formula & space group & functional & result \\
\hline
Pt4Si3SnY2 & P-4m2 & r2SCAN meta-GGA & imaginary part of the interband dielectric function at 3 eV 10; imaginary part of the interband dielectric function at 5 eV 8.8 \\
Bi3Te & Pmmn & r²SCAN+rVV10 & imaginary part of the interband dielectric function at 0.5 eV 35; imaginary part of the interband dielectric function at 0.75 eV 41; imaginary part of the interband dielectric function at 1 eV 33; imaginary part of the interband dielectric function at 1.25 eV 25; imaginary part of the interband dielectric function at 1.5 eV 16; imaginary part of the interband dielectric function at 2 eV 6.4 \\
As3La6SSe2 & C2/m & r²SCAN+rVV10 & imaginary part of the interband dielectric function at 3 eV 5.1; imaginary part of the interband dielectric function at 5 eV 7.5 \\
In8Pd6Sc & R-3 & r2SCAN meta-GGA & imaginary part of the interband dielectric function at 3 eV 12; imaginary part of the interband dielectric function at 5 eV 6.6 \\
Ca2Ga3Pt4Zr & P-4m2 & r2SCAN meta-GGA & imaginary part of the interband dielectric function at 3 eV 8.7; imaginary part of the interband dielectric function at 5 eV 7.3 \\
PdPt3Sn4Sr2 & P-4m2 & r2SCAN meta-GGA & imaginary part of the interband dielectric function at 3 eV 5.6; imaginary part of the interband dielectric function at 5 eV 6.7 \\
GaPd8Te2 & C2/m & r2SCAN meta-GGA & imaginary part of the interband dielectric function at 3 eV 9.9; imaginary part of the interband dielectric function at 5 eV 6.3 \\
In2Sn5 & Immm & r2SCAN meta-GGA & imaginary part of the interband dielectric function at 3 eV 7.4; imaginary part of the interband dielectric function at 5 eV 2.0 \\
ZrCo2Si2 & I4/mmm & r2SCAN meta-GGA & imaginary part of the interband dielectric function at 0.5 eV 40; imaginary part of the interband dielectric function at 0.75 eV 34; imaginary part of the interband dielectric function at 1 eV 26; imaginary part of the interband dielectric function at 1.25 eV 21; imaginary part of the interband dielectric function at 1.5 eV 17; imaginary part of the interband dielectric function at 2 eV 16 \\
CaSbTe2F & P4/nmm & r²SCAN+rVV10 & imaginary part of the interband dielectric function at 3 eV 4.8; imaginary part of the interband dielectric function at 5 eV 6.5 \\
BiSZr2 & R3m & r2SCAN meta-GGA & imaginary part of the interband dielectric function at 3 eV 15; imaginary part of the interband dielectric function at 5 eV 7.5 \\
MgCuAu6 & P4/mmm & r2SCAN meta-GGA & imaginary part of the interband dielectric function at 0.5 eV 97; imaginary part of the interband dielectric function at 0.75 eV 29; imaginary part of the interband dielectric function at 1 eV 13; imaginary part of the interband dielectric function at 1.25 eV 7.9; imaginary part of the interband dielectric function at 1.5 eV 5.3; imaginary part of the interband dielectric function at 2 eV 3.1 \\
ScAu4 & I4/m & r2SCAN meta-GGA & imaginary part of the interband dielectric function at 0.5 eV 11; imaginary part of the interband dielectric function at 0.75 eV 9.1; imaginary part of the interband dielectric function at 1 eV 11; imaginary part of the interband dielectric function at 1.25 eV 23; imaginary part of the interband dielectric function at 1.5 eV 36; imaginary part of the interband dielectric function at 2 eV 26 \\
Rh4Sc2ZnZr & R-3m & r2SCAN meta-GGA & imaginary part of the interband dielectric function at 3 eV 13; imaginary part of the interband dielectric function at 5 eV 14 \\
AlRhY & Pnma & r2SCAN meta-GGA & imaginary part of the interband dielectric function at 3 eV 14; imaginary part of the interband dielectric function at 5 eV 7.1 \\
La2RuRhB2N2 & P-4m2 & r2SCAN meta-GGA & imaginary part of the interband dielectric function at 0.5 eV 29; imaginary part of the interband dielectric function at 0.75 eV 16; imaginary part of the interband dielectric function at 1 eV 15; imaginary part of the interband dielectric function at 1.25 eV 14; imaginary part of the interband dielectric function at 1.5 eV 12; imaginary part of the interband dielectric function at 2 eV 13 \\